Sr9Cu2Zn4O14 [C2/m], (20-1) surface, ending in half a plane of Sr over SrZn
functional: r2SCAN
surface energy γ: 1.21 J m⁻²